HfTi4In (Cmmm, No. 65) / r2SCAN meta-GGA / Curie–Weiss temperature -338 K